GGA-PBEsol run on MnFeCo2 (P4/mmm) finished: ρa(300 K) = 7.8 μΩ cm, electrical resistivity along the c axis at 300 K = 6.8 μΩ cm
r²SCAN run on Hf-Au compound HfAu (P4/nmm) finished: ρa(300 K) = 13 μΩ cm, electrical resistivity along the c axis at 300 K = 26 μΩ cm
r²SCAN run on Y-Au-In compound Y2Au2In (P4/mbm) finished: ρa(300 K) = 68 μΩ cm, electrical resistivity along the c axis at 300 K = 25 μΩ cm
PBEsol with spin–orbit coupling run on Ag3BiSe4 (silver bismuth selenide) (I-42m) finished: ρa(300 K) = 110 μΩ cm, electrical resistivity along the c axis at 300 K = 160 μΩ cm
r²SCAN run on La8AsSe3S4 (R-3m) finished: ρa(300 K) = 34 μΩ cm, electrical resistivity along the c axis at 300 K = 48 μΩ cm
r²SCAN run on Nb5S4 (niobium sulfide) (I4/m) finished: ρa(300 K) = 120 μΩ cm, electrical resistivity along the c axis at 300 K = 76 μΩ cm
r²SCAN run on Sc-Mg-Pd compound ScMgPd2 (P4/mmm) finished: ρa(300 K) = 9.0 μΩ cm, electrical resistivity along the c axis at 300 K = 7.9 μΩ cm
PBEsol with spin–orbit coupling run on Y-Sc-Pt-Ga compound YScPt2Ga2 (P-3m1) finished: ρa(300 K) = 38 μΩ cm, electrical resistivity along the c axis at 300 K = 33 μΩ cm
r²SCAN run on CsGa7 (R-3m) finished: ρa(300 K) = 70 μΩ cm, electrical resistivity along the c axis at 300 K = 740 μΩ cm
r²SCAN run on Ti5Ge3C (P63/mcm) finished: ρa(300 K) = 96 μΩ cm, electrical resistivity along the c axis at 300 K = 52 μΩ cm
r²SCAN run on Mg2Pt5B (magnesium platinum boride) (I4mm) finished: ρa(300 K) = 14 μΩ cm, electrical resistivity along the c axis at 300 K = 17 μΩ cm
r²SCAN run on Yb-Cd-Pb compound YbCdPb (P-62m) finished: ρa(300 K) = 94 μΩ cm, electrical resistivity along the c axis at 300 K = 51 μΩ cm
r²SCAN run on Dy-Zn compound DyZn12 (I4/mmm) finished: ρa(300 K) = 13 μΩ cm, electrical resistivity along the c axis at 300 K = 7.0 μΩ cm